{"compound": "CoPS", "space_group": "No. 198", "method": "r2SCAN", "shear modulus [GPa]": 139.4, "Young's modulus [GPa]": 324}
{"compound": "AgCsO2", "space_group": "No. 63", "method": "r2SCAN", "shear modulus [GPa]": 11, "Young's modulus [GPa]": 30}
{"compound": "ZnKSb", "space_group": "No. 194", "method": "r2SCAN+rVV10", "shear modulus [GPa]": 22, "Young's modulus [GPa]": 54}
{"compound": "K3B6O10Cl", "space_group": "No. 160", "method": "r2SCAN", "shear modulus [GPa]": 37, "Young's modulus [GPa]": 91}
{"compound": "W2Co3Be", "space_group": "Cmcm", "method": "r2SCAN", "shear modulus [GPa]": 108, "Young's modulus [GPa]": 282}
{"compound": "ScHfOs2Ir6", "space_group": "Amm2", "system": "no spin", "method": "r2SCAN", "shear modulus [GPa]": 151, "Young's modulus [GPa]": 387}
{"compound": "CrN2", "space_group": "No. 194", "method": "r2SCAN", "shear modulus [GPa]": 249.8, "Young's modulus [GPa]": 604}
{"compound": "Sn2Ni2CrNb", "space_group": "No. 194", "method": "r2SCAN", "shear modulus [GPa]": 64, "Young's modulus [GPa]": 166}
{"compound": "Na2Ca2(CO3)3", "space_group": "Amm2", "method": "r2SCAN", "shear modulus [GPa]": 36, "Young's modulus [GPa]": 92}
{"compound": "AlIr2Mg", "space_group": "No. 225", "method": "r2SCAN", "shear modulus [GPa]": 120, "Young's modulus [GPa]": 302}